{"formula": "Al₃Ni₄Ta", "sg": "R3̄m", "xc": "r²SCAN", "root-mean-square Fermi velocity [10⁵ m/s]": 3.33, "plasma frequency along a [eV]": 3.53, "plasma frequency along b [eV]": 3.53, "plasma frequency along c [eV]": 3.62}
{"formula": "TaSi₂", "sg": "Fddd", "xc": "r²SCAN", "root-mean-square Fermi velocity [10⁵ m/s]": 6.19, "plasma frequency along a [eV]": 3.18, "plasma frequency along b [eV]": 4.75, "plasma frequency along c [eV]": 3.83}
{"formula": "ZnRh₆Zr", "sg": "P4/mmm", "xc": "r²SCAN", "root-mean-square Fermi velocity [10⁵ m/s]": 4.22, "plasma frequency along a [eV]": 4.91, "plasma frequency along b [eV]": 4.91, "plasma frequency along c [eV]": 4.79}
{"formula": "RhTi", "sg": "P4/mmm", "xc": "r²SCAN", "root-mean-square Fermi velocity [10⁵ m/s]": 3.78, "plasma frequency along a [eV]": 4.84, "plasma frequency along b [eV]": 4.84, "plasma frequency along c [eV]": 6.31}
{"formula": "ScPo", "sg": "P63/mmc", "xc": "r²SCAN", "root-mean-square Fermi velocity [10⁵ m/s]": 3.47, "plasma frequency along a [eV]": 2.00, "plasma frequency along b [eV]": 2.00, "plasma frequency along c [eV]": 3.85}
{"formula": "CaSr₄Ge₃", "sg": "I4/mcm", "xc": "r²SCAN", "root-mean-square Fermi velocity [10⁵ m/s]": 2.04, "plasma frequency along a [eV]": 0.46, "plasma frequency along b [eV]": 0.46, "plasma frequency along c [eV]": 0.46}